First-principles data

Compound	Space group	Theory	Remark	Result
K₂Se₃Th	C2/m	r²SCAN	-	volume of the unit cell (24 atoms) 780.0 Å³; volume per atom 32.50 Å³
TiNbO4	P-421m	LDA	-	volume of the unit cell (12 atoms) 128.9 Å³
TiS₃ (titanium trisulfide)	P2₁/m	LAK	-	volume of the unit cell 158.3 Å³; number of formula units Z 2
Co₂Ga₃Mn	P4/mmm	HSE	doubtful: the cell isn't fully relaxed	volume of the unit cell (Z = 1) 77.38 Å³
Bi2WO6	Aea2	PET-MAD-S 1.6 (machine-learned potential)	-	volume of the unit cell 501.3 Å³; number of atoms in the cell 36
R-Nb2O5	C2/m	AM05	-	volume of the unit cell (14 atoms) 194.8 Å³
BaSrBiAsO6	R3	LC-ωPBE	-	volume of the unit cell (hexagonal axes, Z = 3) 415.0 Å³
Hf₅MoRu₄	P4/mmm	PET-OMAD-S (machine-learned potential)	-	volume of the unit cell 167.3 Å³; number of atoms in the cell 10
Rb3AuSn4	Pmmn	HSEsol	-	volume of the unit cell 612.2 Å³; number of formula units Z 2
Na₄O₅U	I4/m	r²SCAN	-	volume of the unit cell (20 atoms) 259.8 Å³; volume per atom 12.99 Å³
AsIn₆PS₄	C2/m	PET-MAD-S 1.6 (machine-learned potential)	-	volume of the unit cell 529.5 Å³; number of formula units Z 2
Cu2TaNb3Sb6	Fmm2	GGA-PBEsol	-	volume of the unit cell (48 atoms) 923.2 Å³